Simulation summary

KAuF<sub>4</sub> (P4/mmm) by PBEsol -> unit-cell volume (6 atoms) 116.3 Å³
CuAgHgSnTe<sub>4</sub> (C2) by PET-MAD-S 1.6 (machine-learned potential) -> unit cell volume (16 atoms) 514.9 Å³